First-principles data

Cr2NbWO8 in C2 by r2SCAN -> unit cell volume (Z = 2) 256.6 Å³
rhombohedral Ga2Al3N3P2 in #160 by PBEsol -> unit cell volume (hexagonal axes, Z = 3) 424.0 Å³
monoclinic NbO2Br in #8 by r2SCAN+rVV10 -> unit cell volume 162.0 Å³, number of atoms in the cell 8
orthorhombic C2N2Te in #64 by optPBE-vdW -> unit cell volume 908.2 Å³, number of atoms in the cell 40, volume per atom 22.70 Å³
tetragonal KPt2P in #129 by r2SCAN -> unit cell volume 182.9 Å³, number of atoms in the cell 8
orthorhombic Fe2RhPt3 in #65 by r2SCAN -> unit cell volume (12 atoms) 170.5 Å³
NaI in P63/mmc by r2SCAN+rVV10 -> unit cell volume (8 atoms) 261.4 Å³
tetragonal LaAgNb2O7 in #119 by r2SCAN -> unit cell volume (22 atoms) 324.1 Å³
orthorhombic Ti2NbTaN4 in #65 by PET-MAD-S 1.6 (machine-learned potential) -> unit cell volume 162.5 Å³, number of atoms in the cell 16
ramsdellite TiO2 by HSE06 -> unit cell volume (Z = 4) 136.2 Å³
triclinic Rb2Cd3NiF10 in #2 by PBE+U -> unit cell volume (Z = 1) 279.8 Å³
monoclinic InGaAlAs3 in #8 by LDA -> unit cell volume (12 atoms) 286.8 Å³
trigonal Mg5ZnO6 in #164 by PET-OMat-S (machine-learned potential) -> unit cell volume 116.9 Å³, number of formula units Z 1
rutile-type TaO2 by HSE06 -> unit cell volume (6 atoms) 69.97 Å³
cubic AuNiZn2 in #225 by MACE-MPA-0 (machine-learned potential) -> unit cell volume (Z = 4) 227.6 Å³
D019 Sc3In by HSE06 -> unit cell volume (Z = 2) 185.8 Å³